First-principles data

Q: What does r²SCAN+rVV10 give for La3I5 (space group C2/m)?
A: The unit cell volume (16 atoms) is 602.1 Å³.